Computed values

crystal	space group	method	result
rubidium lead bromide RbPb2Br5	I4/mcm	PBEsol	unit-cell volume (Z = 4) 1016 Å³
ZnGa2GeN4	Pmn21	r2SCAN	cell volume 181.8 Å³; number of formula units Z 2